Simulation summary

Q: What does GGA-PBEsol give for CsPS3 (Immm, #71)?
A: The volume of the conventional unit cell is 592.0 Å³ and the number of atoms in the cell is 20.

Q: What does HSE06 give for PbTe3Th (Fddd, #70)?
A: The volume of the conventional unit cell is 3275 Å³, the number of formula units Z is 16 and the volume per atom is 40.94 Å³.

Task: estimate the PET-OMAD-S (machine-learned potential) result for GaMgPd6 (P4/mmm, #123).
Answer: volume of the conventional unit cell (8 atoms) 117.0 Å³

Q: What does HSE06+D3(BJ) give for AtBr2Cl (Cmc21, #36)?
A: The volume of the conventional unit cell is 527.3 Å³, the number of formula units Z is 4 and the volume per atom is 32.95 Å³.

Q: What does LDA give for ordered In0.5Al0.5N (Pmc21, #26)?
A: The volume of the conventional unit cell is 99.85 Å³ and the number of atoms in the cell is 8.

Task: estimate the r²SCAN result for Ru6TaY5 (Immm, #71).
Answer: volume of the conventional unit cell 451.0 Å³ and number of atoms in the cell 24

Q: What does r2SCAN+rVV10 give for Mn2MoSeTe5 (Cm, #8) (remark: doubtful)?
A: The volume of the conventional unit cell (18 atoms) is 466.2 Å³.

Task: estimate the r²SCAN result for Mn3Pd12Ga (P4/mmm).
Answer: volume of the conventional unit cell 237.1 Å³ and number of atoms in the cell 16

Task: estimate the r²SCAN result for K2HfO3 (Pnma).
Answer: volume of the conventional unit cell (24 atoms) 422.4 Å³ and volume per atom 17.60 Å³

Task: estimate the r²SCAN result for Al8Li8O18Ti (C2/m, #12).
Answer: volume of the conventional unit cell 588.0 Å³ and number of formula units Z 2

Q: What does GGA-PBE give for H5RhSr2 (P4/nmm, #129)?
A: The volume of the conventional unit cell (16 atoms) is 223.4 Å³ and the volume per atom is 13.96 Å³.

Task: estimate the GGA-PBEsol result for GaInNSb (R3m, #160).
Answer: volume of the conventional unit cell (hexagonal axes, 12 atoms) 256.7 Å³